Within r2SCAN, MgBe19S20 [Cc] is found to have a magnetic moment per formula unit of 0.00 μB. Within r2SCAN+rVV10, ZnV2Si21O48 [C2, #5] is found to have a magnetic moment per formula unit of 0.00 μB. FePb2 [I4/mcm, #140] was studied in HSE06, where its magnetic moment per formula unit equals 3.01 μB. Within WC, Hf2ZrCr2N5 [I4/mmm, #139] (remark: another spin order may be lower) is found to have a magnetic moment per formula unit of 5.38 μB. Within r2SCANh, rhombohedral BaTiO3 is found to have a magnetic moment per formula unit of 0.00 μB. Within PBE, NdGaO3 [R-3c] (remark: other calculations of this phase find no net moment) is found to have a magnetic moment per formula unit of 3.0 μB. Within r2SCAN, K6Hg3F14 [P3, #143] is found to have a magnetic moment per formula unit of 2.00 μB. Ir2WO6 [Pna21, #33] was studied in B3LYP, where its magnetic moment per formula unit equals 0.00 μB.